DFT results

Lu2MgHfO6 [No. 14] by r2SCANh → total magnetic moment per formula unit 0.00 μB
Ba2BiTaO6 [R-3] by HSE06 → total magnetic moment per formula unit 0.00 μB
AgGaS2 [No. 21] by r2SCAN → total magnetic moment per formula unit 0.00 μB
Ti2Ni [I4/mcm] by r2SCAN → total magnetic moment per formula unit 0.00 μB
monoclinic NaNiO2 by HSE06 → total magnetic moment per formula unit 0.00 μB
Pb5Cu2(CO3)(SO4)3(OH)6 [Pmn21] by r2SCAN+rVV10 → total magnetic moment per formula unit 0.00 μB
BaCu2SnS4 [No. 152] by HSE06 → total magnetic moment per formula unit 0.00 μB
TiTaO4 [No. 65] by LDA → total magnetic moment per formula unit 0.00 μB
MoRuBe [No. 46] by r2SCAN+rVV10 → total magnetic moment per formula unit 0.00 μB
ZnInAlO4 [No. 63] by PBE0 → total magnetic moment per formula unit 0.00 μB
K4SeCl2 [No. 141] by r2SCAN+rVV10 → total magnetic moment per formula unit 0.00 μB
CuSb2Se4 [No. 156] by PBE → total magnetic moment per formula unit 0.00 μB
Ag3CuS2 [I41/a] by r2SCANh → total magnetic moment per formula unit 0.00 μB
BaUTe4 [C2/m] by LDA (remark: doubtful) → total magnetic moment per formula unit 2.00 μB
LuAuAl2 [Cmcm] by r2SCAN → total magnetic moment per formula unit 0.00 μB
Hf2Co12B7 [P-6] by r2SCAN → total magnetic moment per formula unit 0.00 μB
NbSbS4 [No. 35] by r2SCAN+rVV10 → total magnetic moment per formula unit 0.00 μB
Zr2FeBiTe2 [No. 115] by PBEsol (remark: another spin order may be lower) → total magnetic moment per formula unit 2.08 μB
B1 YN by r2SCAN → total magnetic moment per formula unit 0.00 μB
NdNi2Sb2 [P4/nmm] by HSE06 (remark: other calculations of this phase find no net moment) → total magnetic moment per formula unit 3.87 μB
Co9P [Cmcm] by r2SCAN → total magnetic moment per formula unit 14.92 μB
Sr2CuIrO6 [I4/m] by PBEsol → total magnetic moment per formula unit 0.00 μB
Cs2Pt2CrS4 [Cmcm] by PBE → total magnetic moment per formula unit 0.00 μB
RbMnAtO6 [No. 149] by r2SCAN → total magnetic moment per formula unit 0.00 μB